{"compound": "Mg2SiSe4", "space_group": "Pnma", "system": "at 600 K", "method": "r²SCAN", "median free path of the heat carriers [nm]": 14, "median group velocity v_g of the heat carriers [km/s]": 2.3, "thermal-conductivity-weighted median phonon lifetime [ps]": 5.2}
{"compound": "Sr4OCl6", "space_group": "P63mc", "system": "Pb substituting for Sr (10-fold site), 1 in 16", "method": "r²SCAN", "substitution energy E_sub [eV]": 4.12}
{"compound": "CuZn₂GaS₄", "space_group": "I4̄2m", "method": "r²SCAN", "enthalpy of formation [eV/atom]": -0.84}
{"compound": "SrAl₂Si₂", "space_group": "P6₃/mmc", "method": "r²SCAN", "C_abs/V of a small sphere in water (400–700 nm) [μm²/μm³]": 5.7, "C_abs/V of a small sphere in water (700–1350 nm) [μm²/μm³]": 1.8}
{"compound": "CsAlTe₂", "space_group": "Immm", "system": "under an applied pressure of 6 GPa", "method": "MS1", "calculated electronic band gap [eV]": 1.53}
{"compound": "Ca₃YIn₂", "space_group": "Pmc2₁", "method": "r²SCAN", "density of states at the Fermi energy [per eV per atom]": 0.75}
{"compound": "In₂Ga₅Sb₇", "space_group": "R3m", "method": "HSE06", "remark": "doubtful: the gap is so narrow that the bands may be inverted", "direction-averaged hole mass m_h (harmonic mean) [m_0]": 0.071}
{"compound": "Ba₂ZrTiO₆", "space_group": "Fm3̄m", "method": "r²SCAN", "bulk-to-shear modulus ratio": 1.60, "longitudinal sound velocity [km/s]": 7.16, "v_t [km/s]": 4.18, "v_m [km/s]": 4.64, "Debye temp. [K]": 576, "minimum phonon thermal conductivity [W/m·K]": 1.5}
{"compound": "NiAs-type IrSn", "space_group": "P63/mmc", "method": "HSE06", "remark": "without LO-TO splitting", "ω_max(Γ) [cm⁻¹]": 175}
{"compound": "La₃Pd₂Cu₃", "space_group": "Cmcm", "method": "r²SCAN", "enthalpy of formation [eV/atom]": -0.48}
{"compound": "Zr₈Ni₃Ag", "space_group": "P4/mmm", "method": "r²SCAN", "mean Zr Bader volume [Å^3]": 18.3, "mean Ni Bader volume [Å^3]": 19.4, "mean Ag Bader volume [Å^3]": 23.9}
{"compound": "Hf₃Zr₆N", "space_group": "Cmc2₁", "system": "(110) surface", "method": "r²SCAN", "vacuum work function [eV]": 3.57}
{"compound": "Ca₃Mg₂Al", "space_group": "Cmmm", "method": "r²SCAN", "calculated electronic band gap [eV]": 0.00}
{"compound": "K₂PdRh₂O₆", "space_group": "C2/m", "method": "r²SCAN", "splitting of the top two valence bands [eV]": 0.19}
{"compound": "Ba₂Ca₂As₂O", "space_group": "I4/mmm", "method": "LDA", "calculated electronic band gap [eV]": 0.41}
{"compound": "Ba3CaY3Te8", "space_group": "R-3m", "method": "r²SCAN+rVV10", "mean Ba Bader volume [Å^3]": 29.2, "mean Ca Bader volume [Å^3]": 14.9, "mean Y Bader volume [Å^3]": 16.9, "mean Te Bader volume [Å^3]": 49.6}
{"compound": "Ba₃GdFe₂O₉", "space_group": "P3m1", "method": "HSE06", "calculated electronic band gap [eV]": 0.90}
{"compound": "AgCuCdGeSe₄", "space_group": "I4̄", "system": "Sb atom occupying a Ge lattice site (SbGe), growth conditions most conducive to defect formation", "method": "r²SCAN+rVV10 with HSE06 band edges", "formation energy with the Fermi level at midgap [eV]": 0.88}
{"compound": "MgFeB₄", "space_group": "Pbam", "method": "r²SCAN", "remark": "metallic, and in good metals electrons carry most of the heat", "bulk-to-shear modulus ratio": 1.22, "longitudinal sound velocity [km/s]": 10.4, "v_t [km/s]": 6.49, "v_m [km/s]": 7.14, "Debye temp. [K]": 1043, "minimum phonon thermal conductivity [W/m·K]": 3.1}
{"compound": "Ba₄B₈TeO₁₉", "space_group": "Cc", "method": "r²SCAN + spin-orbit coupling", "energy separation of the spin-split valence bands [meV]": 2, "CB spin splitting [meV]": 0.00}
{"compound": "CaPdAg", "space_group": "Imma", "method": "r²SCAN", "R(450 nm) [%]": 55, "R(550 nm) [%]": 55, "R(633 nm) [%]": 62, "R(650 nm) [%]": 62}
{"compound": "hexagonal cadmium sulfide", "system": "(112̄0) surface", "method": "r²SCAN+rVV10", "surface energy [J/m2]": 0.55}
{"compound": "Sn2Sb2Te5", "space_group": "P-3m1", "system": "holes", "method": "r²SCAN + spin-orbit coupling", "remark": "The undoped crystal's own electrons and holes change the coefficient by 10 μV/K or more up to 10¹⁸ per cm³ at 300 K, up to 10¹⁹ at 600 K and up to 10²⁰ at 900 K, and the second set's often at heavier doping and lower temperature too. Those values hang on the gap, and on giving electrons and holes the same relaxation time. r2SCAN usually makes a gap too narrow. HSE06 gives these bands a gap of 0.15 eV", "Seebeck coefficient S at T = 600 K and doping concentration 1e+18 cm⁻³ [μV/K]": 173, "Seebeck coefficient S at T = 600 K and doping concentration 1e+19 cm⁻³ [μV/K]": 247, "Seebeck coefficient S at T = 600 K and doping concentration 1e+20 cm⁻³ [μV/K]": 199}
{"compound": "Sr₂MgBi₂", "space_group": "Cmc2₁", "method": "PET-OMat-S (machine-learned potential)", "cell volume per atom [Å³/atom]": 36.6}